Computed values

When orthorhombic Cs2H2FBr3 (space group Fmm2, no. 42) (keeping the Cs2H2FCl3 lattice) is calculated with r2SCAN meta-GGA (remark: without LO-TO splitting), the ω_max(Γ) is 2963 cm⁻¹.

We ran PET-OMAD-S (machine-learned potential) on orthorhombic HfZr2Pt3Zn3 (space group Amm2, no. 38) (remark: without LO-TO splitting) and found that its ω_max(Γ) is 210 cm⁻¹.

We ran DFT (PBEsol) on PdAuAgIn2 (space group P3m1) (remark: without LO-TO splitting) and found that its ω_max(Γ) is 177 cm⁻¹.

When cubic PtCu2 (space group Fm-3m, no. 225) is calculated with DFT-LDA (remark: without LO-TO splitting), the ω_max(Γ) is 209 cm⁻¹.